## trigonal Sr<sub>2</sub>MgMoN<sub>4</sub> (strontium magnesium molybdenum nitride) in P3<sub>1</sub>21
PBEsol results
unit cell volume: 393.4 Å³
number of atoms in the cell: 24

## Ag2HgBr2I2 in P1
PBEsol results
unit cell volume: 233.2 Å³
number of atoms in the cell: 7

## tetragonal SrAl<sub>4</sub> intermetallic in I4/mmm
PBEsol results
unit cell volume: 218.0 Å³
number of formula units Z: 2
volume per atom: 21.80 Å³

## tetragonal Sr<sub>2</sub>ZrRuO<sub>6</sub> (strontium zirconium ruthenium oxide) in P4/mmm
PBEsol results
remark: not the ground state; doubtful
unit cell volume: 130.2 Å³
number of formula units Z: 1

## cubic double perovskite TaPb<sub>2</sub>ScO<sub>6</sub>
SevenNet-l3i5 (machine-learned potential) results
unit cell volume (40 atoms): 552.4 Å³

## rhombohedral YPdAl<sub>4</sub>Ge<sub>2</sub> (yttrium palladium aluminum germanide) in R-3m
r2SCAN results
unit cell volume (hexagonal axes, Z = 3): 465.6 Å³

## rhombohedral In<sub>2</sub>PAs in R3m
PBE results
unit cell volume (hexagonal axes): 335.8 Å³
number of atoms in the cell: 12

## orthorhombic IrAl<sub>7</sub> intermetallic in Cmmm
PET-MAD-S 1.6 (machine-learned potential) results
unit cell volume: 237.7 Å³
number of formula units Z: 2